Calculated properties

lithium niobate-type zinc metagermanate
functional: r2SCAN
total (electronic + ionic) dielectric constant: 18.0

YScS4 (space group P-1)
functional: PBEsol
total (electronic + ionic) dielectric constant: 13.7